Simulation summary

SevenNet-l3i5 (machine-learned potential) run on BaCa4Sr4 [I4/mmm] finished: unit cell volume (Z = 2) = 896.1 Å³, volume per atom = 49.79 Å³
r²SCAN+U+rVV10 run on MgO6V3 [P1] finished: unit cell volume (Z = 1) = 107.5 Å³, volume per atom = 10.75 Å³
MACE-MPA-0 (machine-learned potential) run on Y2Cr2C3 [C2/m] finished: unit cell volume (Z = 2) = 188.2 Å³
r²SCAN run on CdHgMg2Te4 [Cm] finished: unit cell volume = 552.7 Å³, number of formula units Z = 2, volume per atom = 34.54 Å³